Compound & Space group & System & Theory & Energy of adsorption E$_{ad}$ of hydrogen at the BEEF-vdW level [eV] & Adsorption energy ΔE$_{ads}$ of OH calculated with the BEEF-vdW functional [eV] & ΔΔE_ads(H − OH) from DFT with BEEF-vdW [eV] \\
\hline
Zr$_{28}$Ti$_8$In$_9$Pb$_4$C$_{20}$Bi$_7$Te & Cm, monoclinic & (001) slab, slab: large & BEEF-vdW, on RPBE's structures & 0.01 & 0.52 & -0.51 \\